| formula | space group | system | theory | remark | result |
|---|---|---|---|---|---|
| rhombohedral BaV(SO4)2 | R-3 | - | r²SCAN+U | - | calculated band gap 3.74 eV |
| La2Pd4AuP3 | P-4m2 | - | DFT (r2SCAN) | - | electrons per atom (filled shells, Au 5d) 9.7; band centre from the Fermi level (filled shells, Au 5d) -4.69 eV; electrons per atom (filled shells, P 3p) 3.7; band centre from the Fermi level (filled shells, P 3p) -3.84 eV |
| monoclinic Mg3FeSi2O8 | P2_1/c | - | r²SCAN+U | - | other spins edge below the valence band top 0.76 eV; other spins edge above the conduction band bottom 0.10 eV |
| CrFe3 | Immm | - | DFT (r2SCAN) | - | states at the Fermi level 0.73 per eV per atom |
| orthorhombic Ti4BC2 | Cmcm | - | DFT (r2SCAN) | - | states at the Fermi level per eV per atom of its element (Ti 3d) 0.78; states at the Fermi level per eV per atom of its element (B 2p) 0.22; states at the Fermi level per eV per atom of its element (C 2p) 0.078 |
| Sr8Y3Cu8InNb4O32 | P1 | - | DFT (r2SCAN) | - | volume 12.3 Å³ per atom |
| cubic MgPtCuGa | F-43m | - | MACE-MPA-0 (machine-learned potential) | without LO-TO splitting | highest zone-center phonon 273 cm⁻¹ |
| RbCrPuO6 | P21 | - | DFT (r2SCAN) | - | energy above hull 21 meV/atom; cohesive energy 5.14 eV/atom; density 4.72 g/cm³; formation energy with spin-orbit coupling -2.433 eV/atom |
| tetragonal Zr5Ge2As | I4/mcm | - | DFT (r2SCAN) | - | mean interband ε2 from 800 to 2500 nm 31 |
| orthorhombic NaCuSe2 | Pnnm | (100) surface | DFT (r2SCAN) | - | surface energy 0.31 J/m² |
| tetragonal Tl2MgGeSe4 | I-42m | - | r²SCAN+rVV10 | - | shear modulus 15.1 GPa; Young's modulus 39.1 GPa; Poisson ratio 0.30; density 6.43 g/cm³; hydrostatic bulk modulus 31.7 GPa; universal anisotropy index 0.56 |
| monoclinic La4Al2O9 | P2_1/c | evaluated at temperature T = 600 K | DFT (r2SCAN) | - | frequency below which heat is carried in 100 nm grains (50%) 46 cm-1; frequency below which heat is carried in 100 nm grains (90%) 335 cm-1 |
| monoclinic Ca2Ir2Zn3 | C2/m | - | DFT (r2SCAN) | - | interband ε2 (0.5 eV) 79; interband ε2 (0.75 eV) 55; interband ε2 (1 eV) 30; interband ε2 (1.25 eV) 23; interband ε2 (1.5 eV) 22; interband ε2 (2 eV) 13 |
| rhombohedral ScSiSe3 | R-3 | evaluated at temperature T = 300 K | r²SCAN+rVV10 | - | median free path (heat carriers) 77 nm; median speed (heat carriers) 2.6 km/s; median lifetime (heat carriers) 23 ps |
| C9H7Cl2NO | P-1 | - | r²SCAN+rVV10 | - | electron effective mass 2.90 electron masses |
| orthorhombic Co3Rh5 | Cmmm | - | r²SCAN with spin–orbit coupling | - | magnetic anisotropy constant 0.85 MJ/m³; magnetic anisotropy energy 0.18 meV per magnetic atom; magnetic hardness parameter 0.95; bound on the energy product 237 kJ/m³; spin magnetisation 1.09 T |
| orthorhombic Ga5P3Se2S | Pmm2 | evaluated at temperature T = 600 K | DFT (r2SCAN) | - | frequency below which heat is carried in 100 nm grains (50%) 67 cm-1; frequency below which heat is carried in 100 nm grains (90%) 134 cm-1 |
| ZrCoNiGa | F-43m | - | r²SCAN with spin–orbit coupling | - | orbital moments (spins along a, Zr) -0.005 μB; orbital moments (spins along a, Co) 0.048 μB; orbital moments (spins along a, Ni) 0.031 μB |
| HfTeH2 | R3m | - | DFT (r2SCAN) | - | lattice constant a 3.582 Å; lattice constant c 14.94 Å; density 9.249 g/cm³; mean distance to the nearest neighbour 2.245 Å; mean distance from Hf to its 6 nearest neighbours 2.133 Å |
| triclinic TlC4O2F2 | P-1 | - | DFT (r2SCAN) | - | electron effective mass 1.20 electron masses |
| LaMgCuSi2 | I-4m2 | - | DFT (r2SCAN) | - | reflectance (450 nm) 51 %; reflectance (550 nm) 49 %; reflectance (633 nm) 48 %; reflectance (650 nm) 47 % |
| Cs2Al2O(PO4)2 | P-1 | at 300 K | DFT (r2SCAN) | - | median speed (heat carriers) 2.2 km/s; median lifetime (heat carriers) 1.2 ps |
| orthorhombic BaIn2 | Imma | hole-type charge carriers | HSE06 with spin–orbit coupling | - | Seebeck coefficient at 300 K (doping 1e+18 per cm³) 1 μV/K; Seebeck coefficient at 300 K (doping 1e+19 per cm³) 1 μV/K; Seebeck coefficient at 300 K (doping 1e+20 per cm³) 2 μV/K; Seebeck coefficient at 300 K (doping 1e+21 per cm³) 10 μV/K |
| trigonal YScAlN3 | P3m1 | +1% uniaxial deformation along [0001] | LAK | - | hole mass (harmonic mean over directions) 0.451 m_e; energy relative to the unstrained cell 1.506 meV/atom; uniaxial stress, positive in tension 4.162 GPa |